[r2SCAN meta-GGA] hexagonal Tb₂Fe₃Al (P6₃/mmc): bulk modulus K = 85 GPa